Simulation summary

According to r²SCAN, the complex formed by a Zn dopant on an Al site and a Ti dopant on an Al site in wurtzite AlN (remark: at or just beyond a band edge in HSE06) has a transition level above valence band (-1/-2) of 5.10 eV.
According to r2SCAN+rVV10 with HSE06 band edges, an Er dopant on a Pd site in monoclinic O5PdSe2 in C2/c (remark: further charges may be stable; 4f levels left out) has a transition level above valence band (+1/0) of 1.90 eV and a transition level below conduction band (+1/0) of 0.96 eV.
According to HSE06, a vanadium dopant on a Ga site in monoclinic ordered AgGaSe0.5S1.5 in C2 has a transition level above valence band (+1/0) of 0.23 eV and a transition level below conduction band (+1/0) of 1.80 eV.
According to r2SCAN with HSE06 band edges, an In dopant on a Cd site in orthorhombic Cd2ZnO3 (cadmium zinc oxide) in Imm2 (remark: further charges may be stable; Its formation energy is below zero at every Fermi level, so either the crystal takes up this defect in bulk, or a competing phase that would limit it isn't listed) has a transition level above valence band (+1/0) of 1.25 eV and a transition level below conduction band (+1/0) of 0.01 eV.
At the r²SCAN level, a Zn dopant on a Sn site in rutile O2Sn shows a transition level above valence band (+1/0) of -0.19 eV, a transition level above valence band (0/-1) of 0.19 eV and a transition level above valence band (-1/-2) of 0.67 eV.
At the HSE06 level, a C interstitial in rhombohedral Al4C3 shows a transition level above valence band (+4/+2) of 0.20 eV, a transition level below conduction band (+4/+2) of 1.96 eV, a transition level above valence band (+2/+1) of 0.22 eV, a transition level below conduction band (+2/+1) of 1.93 eV, a transition level above valence band (+1/0) of 0.75 eV and a transition level below conduction band (+1/0) of 1.41 eV.
According to r2SCAN with HSE06 band edges, a P dopant on a Si site in moissanite-6H (CSi) (Wyckoff position 2b at (1/3, 2/3, 0.83)) (remark: further charges may be stable) has a transition level above valence band (+1/0) of 2.83 eV and a transition level below conduction band (+1/0) of 0.08 eV. Experiment gives CSi (6H, P63mc) a defect level below the conduction band of 110 meV (for P, donor, cubic sites, electrical measurements) and a defect level below the conduction band of 80 meV (for P, donor, shallowest level).
At the HSE06 level, a vacant H site in monoclinic C15H12Br2N2O3 in Cc (crystallographic site 4a located at 0.25, 0.03, 0.76) (remark: further charges may be stable) shows a transition level above valence band (0/-1) of 1.64 eV and a transition level below conduction band (0/-1) of 1.55 eV.